First-principles data

| Compound | Space group | Functional | Volume of the conventional unit cell (Z = 2) [Å³] |
|---|---|---|---|
| Zr4IrGa | I422 | PET-OMat-S (machine-learned potential) | 242.4 |